DFT results

## Ni2O3 (C2/m)
r²SCAN+U results
volume of the unit cell: 202.4 Å³
number of formula units Z: 4
volume per atom: 10.12 Å³

## Si7C3Ge4 (R3m, #160)
vdW-DF-C09 results
volume of the unit cell (hexagonal axes, 42 atoms): 689.5 Å³

## D03 Ni3Sn
DFT (PBEsol) results
volume of the unit cell: 200.0 Å³
number of atoms in the cell: 16

## SrBiAsS6 (P312, #149)
PET-OMAD-S (machine-learned potential) results
volume of the unit cell: 226.4 Å³
number of formula units Z: 1

## Ta2Nb2AsSb3 (Pmm2, #25)
HSEsol results
volume of the unit cell: 156.5 Å³
number of formula units Z: 1
volume per atom: 19.56 Å³

## AsRuO3 (R3m)
DFT (LDA) results
volume of the unit cell (hexagonal axes): 187.0 Å³
number of atoms in the cell: 15

## K2BaMnBr6 (P-3m1, #164)
DFT (r2SCAN) results
volume of the unit cell (10 atoms): 399.2 Å³
volume per atom: 39.92 Å³

## CaHfTa2O8 (P2, #3)
DFT (r2SCAN) results
volume of the unit cell: 148.3 Å³
number of formula units Z: 1